First-principles data

- orthorhombic Ti2I5Br in Amm2: hybrid DFT (HSE06) largest absolute integrated magnetization in any Ti atomic sphere 0.83 μ_B
- Co3OF5 in Pmn21: hybrid DFT (HSE06) largest absolute integrated magnetization in any Co atomic sphere 2.89 μ_B, largest absolute integrated magnetization in any O atomic sphere 0.34 μ_B
- monoclinic Hg2KF8 in C2/m: hybrid DFT (HSE06) largest absolute integrated magnetization in any Hg atomic sphere 0.19 μ_B
- monoclinic Ti5RbSe8 in C2/m: hybrid DFT (HSE06) largest absolute integrated magnetization in any Ti atomic sphere 0.81 μ_B
- NiTiO3 in R3c: hybrid DFT (HSE06) largest absolute integrated magnetization in any Ni atomic sphere 1.69 μ_B [measured: NiTiO3 (trigonal, R-3): ordered moment = 2.2 μB (for Ni, 4.2 K)]
- monoclinic VTlF4 in P21/m: hybrid DFT (HSE06) largest absolute integrated magnetization in any V atomic sphere 1.52 μ_B
- MnBr3 in P-1: hybrid DFT (HSE06) largest absolute integrated magnetization in any Mn atomic sphere 3.93 μ_B
- Rb2VCl5 in Fmm2: hybrid DFT (HSE06) largest absolute integrated magnetization in any V atomic sphere 1.68 μ_B
- Ce3AmZr4O14 in R-3m: hybrid DFT (HSE06) largest absolute integrated magnetization in any Am atomic sphere 5.42 μ_B, largest absolute integrated magnetization in any Ce atomic sphere 0.94 μ_B
- triclinic TiMn6O12 in P-1: hybrid DFT (HSE06) largest absolute integrated magnetization in any Mn atomic sphere 3.32 μ_B
- α-VTeO4: hybrid DFT (HSE06) largest absolute integrated magnetization in any V atomic sphere 0.70 μ_B
- SrTaF6 in R-3m: hybrid DFT (HSE06) largest absolute integrated magnetization in any Ta atomic sphere 0.41 μ_B